Simulation summary

| Crystal | Symmetry | System | Theory | Phonon frequency below which 50% of the heat is carried [cm^-1] | Phonon frequency below which 90% of the heat is carried [cm^-1] |
|---|---|---|---|---|---|
| CaAlSiH | P3m1, No. 156 | at 300 kelvin | r²SCAN | 106 | 202 |
| SmZrF7 | P2_1/c, No. 14 | at 300 kelvin | r²SCAN | 38 | 115 |